Calculated properties

We ran r2SCAN+rVV10 on CaKAsCl6 (space group P312) and found that its distance to the convex hull is 62 meV/atom, its cohesive energy (E_coh) is 3.37 eV atom⁻¹ and its D_calc is 2.32 g/cm^3.